Simulation summary

| crystal | symmetry | method | result |
|---|---|---|---|
| cubic InB3N4 | P-43m | LDA | energy of mixing from BN and InN in the F-43m structure 699.9 meV/atom |
| orthorhombic Mo2Ta3C5 | Immm | PBEsol | volume 10.7 Å³/atom |
| cubic Si4GeC3 | P-43m | PBEsol | shear modulus (Hill average) 106.5 GPa; Young's modulus (Hill average) 260.8 GPa; energy of mixing from SiGe and SiC in the F-43m structure 419.6 meV/atom; Poisson's ratio (Hill average) 0.224; Vickers hardness (empirical estimate) 16.09 GPa; longitudinal speed of sound in a polycrystal 9.133 km/s |
| tetragonal Nb2Ti2BaO6 | P4/mmm | r2SCAN+rVV10, for the best-conducting or the mean polarisation | energy of the lowest plasmon for the best-conducting or the mean polarisation 0.99 eV |